Q: What does HSE06 hybrid DFT give for Mg2Sc3TiC2Sn2 (Fmmm)?
A: The computed band-gap energy is 0.00 eV.

Task: estimate the r2SCAN meta-GGA result for Ti2Pd2In (P4_2/mnm).
Answer: principal component of the electric field gradient at the palladium site -4.06 ×10²¹ V/m², electric field gradient asymmetry η at the palladium nucleus 0.87, magnitude of e²qQ/h at the Pd site 64.8 MHz, highest Pd NQR frequency 17.5 MHz, principal component of the electric field gradient at the indium site 10.5 ×10²¹ V/m² and electric field gradient asymmetry η at the indium nucleus 0.00

Q: What does r2SCAN+rVV10 give for Ga2SiS5 (P21)?
A: The volume per atom is 21.4 Å^3/atom.

Task: estimate the Boltzmann equation in r2SCAN+rVV10, with Mg's mass set to 58 result for MgCd3Se4 (P-43m) (temperature: 300, mass of: Mg, mass: 58.0).
Answer: κl,avg (300 K, BTE, r2SCAN, mass of one element modified) 4.93 W m-1 K-1, lattice thermal conductivity along the most conductive direction at 300 K (BTE, r2SCAN, atomic mass of one element changed) 4.93 W m-1 K-1, smallest principal component of the lattice thermal conductivity tensor at 300 K from the Boltzmann transport equation with r²SCAN and a modified mass for one element 4.93 W m-1 K-1, lattice thermal conductivity anisotropy κ_max/κ_min at 300 K with one element's mass changed (BTE, r2SCAN) 1.00, orientationally averaged lattice thermal conductivity κl at 300 K with monoisotopic elements and mass substitution on one species (Peierls–Boltzmann equation, r2SCAN) 5.00 W m-1 K-1 and average phonon linewidth-to-frequency ratio at 300 K from the r2SCAN Boltzmann transport equation with the mass of one element modified 2.30 %

Task: estimate the EAM (force field) result for Ti3WAl4 (C2/m).
Answer: lowest optical-branch frequency at the BZ center (negative for an imaginary mode) 40.55 cm⁻¹

Task: estimate the r2SCAN+rVV10 result for CuHg2Te3 (Imm2).
Answer: bulk modulus B 50 GPa

Task: estimate the r2SCAN + SOC result for RhSbS (Pmn21).
Answer: energy separation of the spin-split valence bands 14 meV, k-linear spin-splitting coefficient of the valence band 0.40 eV Å, conduction-electron spin splitting 0.00 meV and CB spin-splitting coefficient α 0.08 eV Å

Q: What does r2SCAN+rVV10 give for 1L-ZrSe2/1L-WSTe (remark: unreliable, as it has next to no gap)?
A: The interlayer binding energy per unit area is 16.92 meV Å⁻² and the interlayer separation is 3.641 Å.